When hexagonal K₆OS₂ (P-62m) is calculated with r2SCAN+rVV10, the volume of the unit cell (Z = 1) is 231.4 Å³ and the volume per atom is 25.71 Å³.